Computed values

Q: What does r2SCAN give for CaPt3Si2 in C2/m?
A: The D(EF) with spin-orbit interaction is 0.31 per eV per atom and the cohesive energy Ec including the spin-orbit interaction is 5.39 eV per atom.

Task: estimate the r2SCAN result for Fe2Sc6Te in Immm.
Answer: D(EF) with spin-orbit interaction 0.81 per eV per atom

Q: What does r2SCAN give for Ca2Cu4GeSn3 in P-4m2?
A: The D(EF) with spin-orbit interaction is 0.36 per eV per atom.

Task: estimate the r2SCAN result for Zr5Ru6Sb in Immm.
Answer: D(EF) with spin-orbit interaction 0.43 per eV per atom